Na2InAlF6 (space group R3)
functional: r2SCAN shifted to the HSE06 gap
direct absorption onset at α = 1 μm⁻¹: 4.95 eV
theoretical absorption onset relative to the band gap: 0.27 eV
direct absorption onset at α = 10 μm⁻¹: 5.13 eV
absorption coefficient at 589 nm from direct transitions: 0.00 per μm
η_max of an ideal 0.5 μm thick solar cell (direct transitions only): 0.0 %

B6O (space group R-3m)
functional: r2SCAN shifted to the HSE06 gap
direct absorption onset at α = 1 μm⁻¹: 4.83 eV
theoretical absorption onset relative to the band gap: 2.03 eV
direct absorption onset at α = 10 μm⁻¹: 5.39 eV
absorption coefficient at 589 nm from direct transitions: 0.00 per μm
η_max of an ideal 0.5 μm thick solar cell (direct transitions only): 0.1 %